First-principles data

| Formula | Theory | Result |
|---|---|---|
| 1L-PtSSe/1L-MoTeS | HSE06 with r²SCAN's spin-orbit shift | calculated band gap E<sub>g</sub> of MoTeS 1.49 eV; calculated band gap E<sub>g</sub> of PtSSe 2.11 eV |
| 1L-PtSTe/1L-MoTe<sub>2</sub> | HSE06 with r²SCAN's spin-orbit shift | calculated band gap E<sub>g</sub> of MoTe<sub>2</sub> 1.37 eV; calculated band gap E<sub>g</sub> of PtSTe 1.23 eV |